First-principles data

Zr4Rh7Si6 (space group Im-3m), temperature: 300 / PET-MAD, anharmonic (SCPH), at 300 K, on a structure that the potential relaxed and DFT didn't / volume at 300 K from SCPH with a machine-learned potential 15.31 A^3/atom / lattice vibrational entropy at T = 300 K (SCPH, ML force field) 476 J/(mol K)
Ba3ScTi2O9 (space group P-3m1) / r2SCAN / energy above the convex hull 26 meV/atom / energy of cohesion 6.31 eV atom⁻¹ / DOS at the Fermi level 0.34 per eV per atom / bare electronic specific heat coefficient γ 12.0 mJ/(mol K²) / volumetric mass density 5.76 g/cm³
Ca4RuO6 (space group R-3c) / r2SCAN / entropy of lattice vibrations at 50 K 9 J/(mol K) / entropy of lattice vibrations at 100 K 45 J/(mol K) / entropy of lattice vibrations at 200 K 140 J/(mol K) / entropy of lattice vibrations at 298 K 221 J/(mol K) / entropy of lattice vibrations at 600 K 392 J/(mol K) / entropy of lattice vibrations at 1000 K 527 J/(mol K)
SrGa4S7 (space group Pmn21) / r2SCAN / constant-volume heat capacity at 50 K 78 J/(mol K) / constant-volume heat capacity at 100 K 156 J/(mol K) / constant-volume heat capacity at 200 K 239 J/(mol K) / constant-volume heat capacity at 298 K 268 J/(mol K) / constant-volume heat capacity at 600 K 290 J/(mol K) / constant-volume heat capacity at 1000 K 296 J/(mol K)
PdAl4Ge (space group I4_1/amd) / r2SCAN / energy above the convex hull 3 meV/atom / energy of cohesion 4.06 eV atom⁻¹ / DOS at the Fermi level 0.21 per eV per atom / bare electronic specific heat coefficient γ 3.00 mJ/(mol K²) / volumetric mass density 4.46 g/cm³
L12 PtNi3 (space group Pm-3m), ε_[110] = +1.5%, uniaxial / PBEsol+DMFT / Sommerfeld coefficient 38.924 mJ/(mol K²)
Pd5Sn (space group C2/m) / PBEsol+DMFT / Sommerfeld coefficient 5.520 mJ/(mol K²)
B-Si-O glass (cation ratio B:Si = 53:47) / r2SCAN+rVV10 (remark: a learned potential made the glass) / vibrational entropy (300 K) 1.67 k_B per atom / zero-point vibrational energy 118 meV/atom
Ni3Sn-type lanthanum trialuminide (LaAl3) / r2SCAN, harmonic, at constant volume / harmonic phonon specific heat C_ph at 298 K using the r2SCAN functional 91.6 J/(mol K)
NbIr2 (space group I4_1/amd) / PBEsol+DMFT / Sommerfeld coefficient 4.395 mJ/(mol K²)
CoPtH6 (space group R-3) / PBEsol+DMFT / Sommerfeld coefficient 15.648 mJ/(mol K²)
Sc6Si2PSe3 (space group C2/m) / r2SCAN / energy above the convex hull 30 meV/atom / energy of cohesion 5.21 eV atom⁻¹ / DOS at the Fermi level 0.21 per eV per atom / bare electronic specific heat coefficient γ 5.9 mJ/(mol K²) / volumetric mass density 4.05 g/cm³
CoNi2Al3 (space group P4/mmm) / r2SCAN / lowest zone-center optical phonon frequency (negative if imaginary) 154.4 cm^-1 / mean linear expansion coefficient α at 300 K 10.16 ×10⁻⁶ K⁻¹ / average Grüneisen parameter at 300 K 1.757 / constant-pressure heat capacity at 300 K 134.94 J/(mol K) / entropy S at T = 298.15 K 140.76 J/(mol K)
Ba2CaB6O12 (space group R-3c) / r2SCAN / entropy of lattice vibrations at 50 K 34 J/(mol K) / entropy of lattice vibrations at 100 K 109 J/(mol K) / entropy of lattice vibrations at 200 K 248 J/(mol K) / entropy of lattice vibrations at 298 K 359 J/(mol K) / entropy of lattice vibrations at 600 K 622 J/(mol K) / entropy of lattice vibrations at 1000 K 855 J/(mol K)
EuAgSb (space group P6_3/mmc) / r2SCAN+rVV10 / energy above the convex hull 0.0 meV/atom / energy of cohesion 3.64 eV atom⁻¹ / DOS at the Fermi level 0.16 per eV per atom / bare electronic specific heat coefficient γ 1.14 mJ/(mol K²) / volumetric mass density 8.01 g/cm³ / formation energy E_f calculated with spin–orbit coupling (SOC) -0.856 eV atom⁻¹
Ta2MoO6 (space group P-31m) / r2SCAN+U / constant-volume heat capacity at 50 K 24.3 J/(mol K) / constant-volume heat capacity at 100 K 64.8 J/(mol K) / constant-volume heat capacity at 200 K 132.3 J/(mol K) / constant-volume heat capacity at 298 K 170.1 J/(mol K) / constant-volume heat capacity at 600 K 207.9 J/(mol K) / constant-volume heat capacity at 1000 K 217.8 J/(mol K)